Computed values

At the r2SCAN meta-GGA level, CeLi4Si2 (space group R-3m, rhombohedral) (temperature: 300, doping: 20) shows a two-signed Seebeck coefficient at 300 K of -352 μV/K.